First-principles data

Calculations on I₂Zr (P2₁/m, no. 11) with HSE yield a unit-cell volume (Z = 2) of 219.2 Å³.